First-principles data

* CsCl-type CaPd in Pm-3m: PBEsol cell volume V 41.78 Å³, number of formula units Z 1, volume per atom 20.89 Å³
* orthorhombic V₂TiReS₈ in Pmm2, no. 25: HSE06+D3(BJ) cell volume V (12 atoms) 197.0 Å³
* orthorhombic Cs₃PaO₄ in Amm2, no. 38: r²SCAN cell volume V (16 atoms) 387.4 Å³
* tetragonal BaSnZr₂O₆ in P4/mmm, no. 123: PBE cell volume V (Z = 1) 148.8 Å³
* trigonal Pb₄CdSnSe₆ in P3̄m1, no. 164: PET-MAD-S 1.6 (machine-learned potential) cell volume V (Z = 1) 336.5 Å³
* orthorhombic Li₄O in Pmmn, no. 59: r²SCAN cell volume V 1090 Å³, number of formula units Z 16
* Ti2Ni3Pt3 in P63/mmc: r²SCAN cell volume V 215.0 Å³, number of atoms in the cell 16
* orthorhombic NaH₂OCl in Cmcm, no. 63: PBEsol cell volume V (Z = 8) 549.4 Å³